Calculated properties

With r2SCAN with HSE06 band edges, we obtain for S vacancy in KCu4AsS4 (P21) (site 2a at 0.34 0.44 0.95) (remark: further charges may be stable) an emission width at 300 K (electron capture at charge +1) of 0.28 eV.
With r2SCAN with HSE06 band edges, we obtain for the oxygen self-interstitial in O4Y2Zn (C2/m, no. 12) an emission width at 300 K (electron capture at charge -1) of 0.67 eV.
Calculations on Si on N's site in c-Zr3N4 (I-43d) with r2SCAN with HSE06 band edges (remark: further charges may be stable) yield an emission width at 300 K (hole capture at charge -1) of 0.38 eV.
Calculations on arsenic on the sulfur site in Ba2P2S6 (P2_1/c, no. 14) (site multiplicity 4, Wyckoff letter e, coordinates 0.31 0.53 0.25) with r2SCAN+rVV10 with HSE06 band edges yield an emission width at 300 K (electron capture at charge 0) of 0.39 eV.
Calculations on an oxygen monovacancy in La6O12W (R-3, no. 148) (on the 18f position with (x, y, z) = (0.04, 0.81, 0.4)) with r2SCAN with HSE06 band edges (remark: further charges may be stable) yield an emission width at 300 K (hole capture at charge +1) of 0.51 eV.
Calculations on strontium on the actinium site in AcCl3 (P6_3/m, no. 176) with r2SCAN+rVV10 with HSE06 band edges (remark: further charges may be stable) yield an emission width at 300 K (electron capture at charge 0) of 0.73 eV.
With r2SCAN with HSE06 band edges, we obtain for chlorine on the oxygen site in O15Pd5Sr6 (C2, no. 5) (4c site (0.14, 0.85, 0.85)) (remark: further charges may be stable) an emission width at 300 K (hole capture at charge 0) of 0.52 eV.
Calculations on antimony on the germanium site in Ag2GeS4Sn (Pmn2_1, no. 31) with r2SCAN with HSE06 band edges yield an emission width at 300 K (electron capture at charge 0) of 0.44 eV.
With r2SCAN with HSE06 band edges, we obtain for a barium monovacancy in Ba2GeO4 (P2_1/c, no. 14) (site multiplicity 4, Wyckoff letter e, coordinates 0.32 0.66 0.58) an emission width at 300 K (electron capture at charge -1) of 0.69 eV.
With r2SCAN with HSE06 band edges, we obtain for carbon on the nitrogen site in N2OZr2 (P1, no. 1) (Wyckoff position 1a (0.98, 1.0, 0.74)) an emission width at 300 K (electron capture at charge 0) of 0.47 eV.